Computed values

ThUCu4Si4 (space group P4/mmm) by r2SCAN (remark: the magnetic order is undecided) → magnetic moment 0.00 μB/formula unit
TaSi2AsP3 (space group Pnma) by r2SCAN → magnetic moment 0.00 μB/formula unit
Zn3CrN4 (space group Pmn21) by r2SCAN → magnetic moment 0.00 μB/formula unit
KBa6TaSi6F42 (space group R-3) by r2SCAN → magnetic moment 0.00 μB/formula unit
La3CeCu2O8 (space group Amm2) by r2SCAN → magnetic moment 0.17 μB/formula unit
La2FeAlO6 (space group P4/mmm) by r2SCAN (remark: another spin order may be lower) → magnetic moment 4.99 μB/formula unit
CuSe2Cl (space group P21/c) by r²SCAN+D4 → magnetic moment 0.00 μB/formula unit
CdZnSeS (space group Pmn21) by r2SCAN → magnetic moment 0.00 μB/formula unit
UFe4Al (space group F-43m) by rVV10 (remark: doubtful; another spin order may be lower) → magnetic moment 4.50 μB/formula unit
Ca2TiO4 (space group Pbca) by PBEsol → magnetic moment 0.00 μB/formula unit
EuPb3 (space group P4/mmm) by r2SCAN → magnetic moment 0.00 μB/formula unit
Tb4Sc3Se7 (space group R-3m) by r2SCAN (remark: 4f moments left out) → magnetic moment 0.00 μB/formula unit